{"formula": "B1 LaSb", "xc": "the relaxation of a second structure type (r2SCAN)", "change in DFT band gap on going to the zinc-blende structure [eV]": 1.54, "volume change on transformation to the zinc-blende structure [%]": 36.3}